Computed values

| Crystal | Space group | System | Theory | Remark | Result |
|---|---|---|---|---|---|
| CaN2 | I4/mmm | - | G0W0@r²SCAN | - | G0W0 band narrowing at the Fermi level (r2SCAN starting point) 2 %; G0W0 occupied bandwidth (r2SCAN starting point) 2.78 eV; Fermi-level renormalisation factor Z from single-shot GW on r²SCAN 0.59 |
| a-Ta2O5 | - | H interstitial, mean over sites | DFT-HSE06 | this method missed its lab check; a learned potential made the glass | Et − EV, vertical transition -1 → 0 0.44 eV; vertical charge transition level below the CBM, charge -1 to 0 4.44 eV |
| LaNpBr6 | P-6 | - | r²SCAN+rVV10 | - | energy above hull (E_hull) 27 meV/atom; crystal binding energy relative to isolated atoms 4.35 eV/atom; ρ_calc 5.86 g/cc; E_form (SOC) -2.062 eV/atom |
| silicon sesquitelluride | R-3m | on the lattice of Ge2Te3 | rVV10 | - | softest optical mode frequency at q = 0 (negative if unstable) 44.34 cm⁻¹ |
| GeVO2 | C2/m | - | r²SCAN+U | - | shortest V–O distance 1.99 Å; shortest Ge–O distance 2.12 Å |
| AcNpO4 | C2/c | - | r²SCAN+U | - | energy above hull (E_hull) 36 meV/atom; ρ_calc 9.29 g/cc |
| Ra3NCl3 | C2/m | - | r²SCAN+rVV10 | - | shortest Ra–N distance 2.45 Å; shortest Ra–Cl distance 3.17 Å |
| Ca9Y2O12 | P-3m1 | - | DFT-HSE06 | - | net spin moment 0.00 Bohr magnetons per atom |
| ScGa3Al2 | Cmmm | - | DFT-r2SCAN | - | 3p-projected electron count per Al site in the occupied bands 1.9; Al 3p-band center vs. EF (occupied states) -4.73 eV |
| SmMg2H7 | P41212 | - | DFT-r2SCAN | - | electron Fröhlich coupling constant 1.83; electron-polaron binding energy Eb 224 meV; dimensionless Fröhlich hole–phonon coupling constant 1.53; polaron binding energy for holes 188 meV; mean energy of the longitudinal polar phonons 119 meV |
| W3MoSe4Te4 | Pmm2 | - | r²SCAN+rVV10 | - | softest optical mode frequency at q = 0 (negative if unstable) 20.72 cm⁻¹ |
| layered monoclinic germanium disulphide | - | p-type carriers | r²SCAN+SOC | - | S at carrier concentration 1e+18 cm⁻³ and T = 900 K 759 uV/K; S at carrier concentration 1e+19 cm⁻³ and T = 900 K 560 uV/K; S at carrier concentration 1e+20 cm⁻³ and T = 900 K 362 uV/K; S at carrier concentration 1e+21 cm⁻³ and T = 900 K 164 uV/K |